Calculated properties

| Compound | Symmetry | System | Functional | Constant-volume heat capacity C_V at 298 K (MLIP, harmonic approximation) [J/(mol K)] |
|---|---|---|---|---|
| Be₄Sn₅As₄ | F4̄3m | - | a learned potential, harmonic, at constant volume, without any electrons' part, on a structure that the potential relaxed and DFT didn't | 291 |
| Ga2IrO5 | C2/m | - | PET-MAD, harmonic, at constant volume, on a structure that the potential relaxed and DFT didn't | 144.8 |
| BaZnTi₂N₄ | P4/nmm | - | PET-MAD, harmonic, at constant volume, on a structure that the potential relaxed and DFT didn't | 155.2 |
| GaVO4 | Cc | - | a learned potential, harmonic, at constant volume, without any electrons' part, on a structure that the potential relaxed and DFT didn't | 106.2 |
| NiTaO₃ | P1̄ | - | a learned potential, harmonic, at constant volume, without any electrons' part, on a structure that the potential relaxed and DFT didn't | 96.5 |
| Ca₃MoO₆ | P2₁/c | - | a learned potential, harmonic, at constant volume, without any electrons' part, on a structure that the potential relaxed and DFT didn't | 195 |
| K₃CuIn₄Se₈ | P2₁ | - | a learned potential, harmonic, at constant volume, on a structure that the potential relaxed and DFT didn't | 384 |
| MgSi₃ | P2₁/m | - | PET-MAD, harmonic, at constant volume, on a structure that the potential relaxed and DFT didn't | 83.2 |
| CaIr5Si3 | Pnma | - | PET-MAD, harmonic, at constant volume, on a structure that the potential relaxed and DFT didn't | 201.6 |
| Tl2Ti2O7 | C2/m | - | a learned potential, harmonic, at constant volume, without any electrons' part, on a structure that the potential relaxed and DFT didn't | 213 |
| Mg₃O₂S | Immm | - | PET-MAD, harmonic, at constant volume, on a structure that the potential relaxed and DFT didn't | 118.2 |
| Zr2TiN4 | Pnma | - | PET-MAD, harmonic, at constant volume, on a structure that the potential relaxed and DFT didn't | 128.8 |
| Sc₃Al₅O₁₂ | Ia3̄d | element: Sc | a learned potential, harmonic, at constant volume, without any electrons' part, on a structure that the potential relaxed and DFT didn't | 334 |
| Ti₂AuGa | Cmcm | - | PET-OMat, harmonic, at constant volume, on a structure that the potential relaxed and DFT didn't | 94.8 |
| MnTi₂GeO₆ | P3̄ | - | PET-OMat, harmonic, at constant volume, on a structure that the potential relaxed and DFT didn't | 196 |
| Cu5Se3 | P42/mnm | - | PET-MAD, harmonic, at constant volume, on a structure that the potential relaxed and DFT didn't | 192.0 |